Compound, Symmetry, Method, Result
NaSnIrH6, P3m1, DFT (PBEsol), volume of the conventional unit cell 96.35 Å³; number of formula units Z 1
indium phosphide, -, DFT (PBEsol), volume of the conventional unit cell 203.2 Å³; number of formula units Z 4
CaCu2SiSe2Te2, "C2, no. 5", HSE06 hybrid DFT, volume of the conventional unit cell (Z = 2) 418.4 Å³; volume per atom 26.15 Å³
Sc2Cu2S5, "P42/m, no. 84", HSEsol, volume of the conventional unit cell 322.9 Å³; number of formula units Z 2; volume per atom 17.94 Å³